Calculated properties

MgVO3 (Cmcm), (0 1 0) surface, outermost layer O, subsurface MgV
functional: r²SCAN
magnetization integrated within the sphere around each topmost V atom: 0.67 μB

Rh2MnGa (Fm-3m), (110) surface, ending in Rh2MnGa over Rh2MnGa
functional: r²SCAN
magnetization integrated within the sphere around each topmost Mn atom: 4.07 μB

alpha-sodium ferrite, (10-17) surface, outermost layer a half-occupied layer of Na, subsurface O
functional: r2SCAN+U
magnetization integrated within the sphere around each topmost O atom: 0.33 μB
magnetization integrated within the sphere around each topmost Fe atom: 3.90 μB

spinel CuCr2Se4, (1 1 1) surface, outermost layer a half-occupied layer of Cr, subsurface Cu
functional: r²SCAN
magnetization integrated within the sphere around each topmost Cr atom: 3.25 μB

Heusler Cu2MnIn, (1 1 0) surface, outermost layer Cu2MnIn, subsurface Cu2MnIn
functional: r²SCAN
magnetization integrated within the sphere around each topmost Mn atom: 4.21 μB

γ-cobalt metavanadate (P-1), (1 0 0) surface, outermost layer 2 O, subsurface O, 2 V and 2 O
functional: r2SCAN+U
magnetization integrated within the sphere around each topmost Co atom: 2.51 μB